K2CrBr4 (P4/mmm) / r2SCAN+U+rVV10 / Neel temperature 25 K / mean field temperature 72 K / Curie Weiss temperature -73 K / magnon bandwidth 9.3 meV / fastest magnon speed 5.7 km/s / slowest magnon speed 2.0 km/s
tetragonal Cs2TcI2Br4 (I4/mmm) / r2SCAN+rVV10 / Neel temperature 32 K / mean field temperature 43 K / Curie Weiss temperature -58 K / magnon bandwidth 8.7 meV / fastest magnon speed 7.0 km/s / slowest magnon speed 4.4 km/s
monoclinic Pt(HF2)F4 (C2/m) / r2SCAN+rVV10 / Neel temperature 24 K / mean field temperature 40 K / Curie Weiss temperature -19 K / magnon bandwidth 26 meV / fastest magnon speed 12 km/s / slowest magnon speed 3.1 km/s
La3Al2TiO9 (C2/m) / r2SCAN+U / Neel temperature 8.0 K / mean field temperature 12 K / Curie Weiss temperature -12 K / magnon bandwidth 6.4 meV / fastest magnon speed 4.0 km/s / slowest magnon speed 2.0 km/s
Ni3O(OH)4 (P-3m1) / r2SCAN+U+rVV10 / Neel temperature 153 K / mean field temperature 256 K / magnon bandwidth 73 meV / fastest magnon speed 3.0 km/s / slowest magnon speed 0.87 km/s
monoclinic LiMn2P3O10 (P21/m) / r2SCAN+U / Neel temperature 12 K / mean field temperature 24 K / Curie Weiss temperature -19 K
KOsH2Br8 (P-1) / r2SCAN+rVV10 / Neel temperature 64 K / mean field temperature 118 K / Curie Weiss temperature -132 K / magnon bandwidth 22 meV / fastest magnon speed 16 km/s / slowest magnon speed 3.7 km/s
monoclinic PbTcCl6 (C2/m) / r2SCAN+rVV10 / Neel temperature 37 K / mean field temperature 52 K / Curie Weiss temperature -58 K / magnon bandwidth 9.2 meV / fastest magnon speed 6.8 km/s / slowest magnon speed 3.2 km/s